DFT results

Calculations on rubidium barium uranium sulfide (Rb3Ba2US6) in C2/m with r2SCAN+rVV10 yield a unit-cell volume (Z = 2) of 758.6 Å³ and a volume per atom of 31.61 Å³.
Calculations on iridium palladium silicide (IrPdSi) in F-43m with PBEsol yield a unit cell volume of 176.4 Å³, a number of formula units Z of 4 and a volume per atom of 14.70 Å³.
With r2SCAN, we obtain for Bi2STeH2 in P-3m1 a volume of the conventional unit cell (6 atoms) of 115.3 Å³.
With r2SCAN, we obtain for Cu2AlBSe4 in I-4 a unit cell volume of 307.2 Å³ and a number of formula units Z of 2.
Calculations on Ta2Nb2Ni5 in Immm with r2SCAN yield a unit cell volume of 247.4 Å³, a number of atoms in the cell of 18 and a volume per atom of 13.75 Å³.
Calculations on Ti3Fe intermetallic in Pm-3n with PBEsol yield a volume of the conventional unit cell of 114.4 Å³ and a number of formula units Z of 2.
With rev-vdW-DF2, we obtain for RhGa3 intermetallic in P42/mnm a volume of the conventional unit cell (16 atoms) of 282.9 Å³ and a volume per atom of 17.68 Å³.
With SG4, we obtain for VNi2Ga3 intermetallic in P4/mmm a unit cell volume of 74.80 Å³, a number of formula units Z of 1 and a volume per atom of 12.47 Å³.
With PET-OMat-S (machine-learned potential), we obtain for TiSiO4 in I41md a conventional cell volume of 224.2 Å³, a number of atoms in the cell of 24 and a volume per atom of 9.342 Å³.
Calculations on nickel palladium phosphide (Ni2PdP) in Cmcm with r2SCAN yield a unit cell volume (16 atoms) of 189.3 Å³ and a volume per atom of 11.83 Å³.
Calculations on WCo2Al in P4/mmm with PBE yield a unit cell volume of 49.32 Å³ and a number of formula units Z of 1.
With PET-OMat-S (machine-learned potential), we obtain for TiAu2 intermetallic in P6/mmm a unit cell volume of 51.95 Å³ and a number of atoms in the cell of 3.
With PBEsol, we obtain for ZnAlNO in Pca21 a cell volume of 176.8 Å³, a number of atoms in the cell of 16 and a volume per atom of 11.05 Å³.
Calculations on Ba6SbB3S12 in P21/c with LAK yield a unit-cell volume of 2374 Å³ and a number of formula units Z of 4.
Calculations on ordered GeS0.5Se0.5 in R-3m with PBEsol yield a unit cell volume (hexagonal axes) of 971.5 Å³ and a number of atoms in the cell of 48.
Calculations on HfZrGe2O8 in I-4 with PBE yield a unit cell volume of 255.6 Å³ and a number of formula units Z of 2.